Calculated properties

orthorhombic TmCoGa₃ (space group No. 63)
functional: DFT-PBE
unit cell volume (20 atoms): 344.4 Å³
volume per atom: 17.22 Å³

cubic Ca₆SnO₈ (space group No. 225)
functional: DFT-r2SCAN
unit cell volume: 861.6 Å³
number of formula units Z: 4
volume per atom: 14.36 Å³

rhombohedral Ca₄Bi₂Se₂S₅ (space group No. 166)
functional: DFT-r2SCAN
cell volume (hexagonal axes, Z = 3): 1000 Å³

tetragonal KAg₂PS₄ (space group No. 121)
functional: DFT-HSE06
cell volume (16 atoms): 371.2 Å³

NaGe3P3 (space group Pmc21)
functional: BLYP
cell volume (Z = 2): 353.6 Å³
volume per atom: 25.26 Å³

cubic Ru₂CoSn (space group No. 225)
functional: SevenNet-l3i5 (machine-learned potential)
conventional cell volume (Z = 4): 234.6 Å³

tetragonal HfTi₂Al₄ (space group No. 139)
functional: PET-OMAD-S (machine-learned potential)
cell volume: 233.9 Å³
number of formula units Z: 2

GaN
functional: r²SCAN+D4
unit cell volume: 45.03 Å³
number of formula units Z: 2

tetragonal Ti₂RhPtCuAgAl₂ (space group No. 82)
functional: DFT-HSE06
unit cell volume (32 atoms): 470.5 Å³
volume per atom: 14.70 Å³

orthorhombic BaCaSi₄ (space group No. 62)
functional: LAK
cell volume V: 637.0 Å³
number of formula units Z: 4

orthorhombic Cd₃SSe₂ (space group No. 71)
functional: PET-OMat-S (machine-learned potential)
conventional cell volume: 273.4 Å³
number of atoms in the cell: 12

tetragonal Hf₂NbZn (space group No. 123)
functional: MS-B86bl
unit-cell volume: 75.05 Å³
number of formula units Z: 1
volume per atom: 18.76 Å³